With r²SCAN+rVV10 with HSE06 band edges, we obtain for Sr3GeO (100) [Pnma] on a barium ditelluride (112) [I4/mcm] substrate a barrier height for holes going from Sr3GeO to BaTe2 of 0.92 eV and a barrier height for electrons going from BaTe2 to Sr3GeO of 0.50 eV. Calculations on I4/mcm AgAuF4(110) on F-43m AlP(110) with r²SCAN+rVV10 with HSE06 band edges yield a barrier height for holes going from AgAuF4 to AlP of -0.46 eV and a barrier height for electrons going from AlP to AgAuF4 of -0.43 eV. Calculations on F-43m ZnS(110) on I4/mmm Ba2ZrS4(001) with r²SCAN+rVV10 with HSE06 band edges yield a barrier height for holes going from ZnS to Ba2ZrS4 of -0.318 eV and a barrier height for electrons going from Ba2ZrS4 to ZnS of 1.72 eV. Calculations on P42/mnm Bi2MgO6(101) on Cmc21 Zn2PN3(100) with r²SCAN+rVV10 with HSE06 band edges yield a barrier height for holes going from Bi2MgO6 to Zn2PN3 of -1.02 eV and a barrier height for electrons going from Zn2PN3 to Bi2MgO6 of -4.16 eV.